r²SCAN with HSE06 band edges gives sulfur at the arsenic position (S_As) in orthorhombic ZnAs (in the growth that favours it most) a formation energy at the VBM for charge state +1 of 1.19 eV, a formation energy at the VBM for charge state 0 of 1.93 eV and a formation energy at the VBM for charge state -1 of 2.33 eV.
r²SCAN with HSE06 band edges predicts that a fluorine-site vacancy (V_F) in InMgAgF6 in P42nm (site 4c at 0.17 0.17 0.5, in the growth that favours it most) (remark: further charges may be stable) has a formation energy at the VBM for charge state +1 of 0.12 eV, a formation energy at the VBM for charge state 0 of 2.44 eV and a formation energy at the VBM for charge state -1 of 4.71 eV.